{"compound": "CoMo2", "space_group": "I4/mcm", "method": "r²SCAN-L", "unit cell volume [Å³]": 167.8, "number of atoms in the cell": 12, "volume per atom [Å³]": 13.99}
{"compound": "Na4BrF3", "space_group": "Pm-3m", "method": "PET-OMAD-S (machine-learned potential)", "volume of the conventional unit cell (Z = 1) [Å³]": 137.5, "volume per atom [Å³]": 17.19}
{"compound": "SnCu3", "space_group": "P6_3/mmc", "method": "DFT-PBE", "volume of the unit cell [Å³]": 117.3, "number of atoms in the cell": 8}
{"compound": "MnCrB8", "space_group": "P2/m", "method": "DFT-PBE", "unit cell volume [Å³]": 73.09, "number of atoms in the cell": 10, "volume per atom [Å³]": 7.309}
{"compound": "Ga3InP3As", "space_group": "P3m1", "method": "GFN1-xTB (tight binding)", "volume of the conventional unit cell (8 atoms) [Å³]": 187.0}
{"compound": "Cs2BaCd2Se4", "space_group": "C2/m", "method": "hybrid DFT (HSE06)", "cell volume V [Å³]": 650.9, "number of formula units Z": 2, "volume per atom [Å³]": 36.16}
{"compound": "Ta4Pt3", "space_group": "P6/mmm", "method": "TPSS", "volume of the conventional unit cell [Å³]": 117.5, "number of formula units Z": 1}
{"compound": "MoSnS4", "space_group": "Pmmn", "method": "PBE+D3(BJ)", "cell volume V [Å³]": 239.4, "number of atoms in the cell": 12}
{"compound": "CuHfZr", "space_group": "P4/nmm", "method": "DFT (r2SCAN)", "cell volume (Z = 2) [Å³]": 113.2}
{"compound": "Zn3SSe2", "space_group": "Imm2", "method": "PET-MAD-S 1.6+D3(BJ) (machine-learned potential)", "unit cell volume (12 atoms) [Å³]": 255.3}
{"compound": "Al2Ga2InSb5", "space_group": "I-4m2", "method": "r²SCAN+D3(BJ)-ATM+SOC", "volume of the unit cell (20 atoms) [Å³]": 598.8}
{"compound": "C6H8Cl2CuN4", "space_group": "P-1", "method": "r²SCAN+rVV10", "cell volume (Z = 2) [Å³]": 434.7}
{"compound": "Ga2PAs", "space_group": "P213", "method": "DFT-PBE", "cell volume V [Å³]": 328.1, "number of formula units Z": 4}
{"compound": "AlTa12Si5C6", "space_group": "P-62m", "method": "DFT (r2SCAN)", "volume of the unit cell [Å³]": 331.6, "number of formula units Z": 1}
{"compound": "Ta8NiPt3", "space_group": "P422", "method": "DFT (r2SCAN)", "volume of the conventional unit cell [Å³]": 204.7, "number of formula units Z": 1}
{"compound": "Sn9Au7Eu4", "space_group": "P-4m2", "method": "PBE+U", "unit-cell volume (Z = 1) [Å³]": 526.4}
{"compound": "MnMoNbTa", "space_group": "Imm2", "method": "MACE-MPA-0 (machine-learned potential)", "unit cell volume (Z = 2) [Å³]": 125.9}
{"compound": "ZrHfSi3", "space_group": "Cc", "method": "PET-OMat-S (machine-learned potential)", "volume of the conventional unit cell (Z = 4) [Å³]": 330.8}
{"compound": "CrTiSr2O6", "space_group": "P4/mmm", "method": "DFT-PBE", "unit cell volume [Å³]": 118.2, "number of formula units Z": 1}
{"compound": "Au2Mo2CO2", "space_group": "R-3m", "method": "DFT-PBEsol", "unit cell volume (hexagonal axes, Z = 6) [Å³]": 543.1, "volume per atom [Å³]": 12.93}
{"compound": "Zr2Pt2AlSb", "space_group": "I-42d", "method": "r²SCAN+rVV10", "unit cell volume (24 atoms) [Å³]": 495.9}
{"compound": "TlK2PO4", "space_group": "Imm2", "method": "MACE-MPA-0 (machine-learned potential)", "unit cell volume (16 atoms) [Å³]": 291.3}
{"compound": "Al2Ir2Eu", "space_group": "P4/nmm", "method": "DFT (r2SCAN)", "conventional cell volume (Z = 2) [Å³]": 183.9}
{"compound": "DyLiS2", "space_group": "R-3m", "method": "PET-OMat-S (machine-learned potential)", "conventional cell volume (hexagonal axes) [Å³]": 244.9, "number of atoms in the cell": 12}
{"compound": "SnMgP2", "space_group": "Pna2_1", "method": "DFT (r2SCAN)", "unit cell volume (Z = 4) [Å³]": 400.8}
{"compound": "GeSi7", "space_group": "I-42m", "method": "DFT-PBEsol", "volume of the conventional unit cell [Å³]": 325.0, "number of formula units Z": 2}
{"compound": "Fe7Pd", "space_group": "I4/mmm", "method": "N12", "volume of the unit cell (Z = 2) [Å³]": 188.2}
{"compound": "TlAuMg4", "space_group": "I422", "method": "SCAN", "volume of the conventional unit cell [Å³]": 258.3, "number of atoms in the cell": 12}
{"compound": "Ag6GaSb", "space_group": "Pmm2", "method": "DFT-PBEsol", "unit cell volume [Å³]": 140.4, "number of atoms in the cell": 8, "volume per atom [Å³]": 17.55}
{"compound": "211 MAX phase AlZr2C", "method": "DFT-PBEsol", "unit-cell volume (8 atoms) [Å³]": 136.0}
{"compound": "C8H10N2O3", "space_group": "Cc", "method": "r²SCAN+D3(BJ)", "unit cell volume [Å³]": 848.5, "number of formula units Z": 4, "volume per atom [Å³]": 9.222}
{"compound": "FeTi3", "space_group": "Pm-3n", "method": "hybrid DFT (HSE06)", "unit cell volume (Z = 2) [Å³]": 116.2}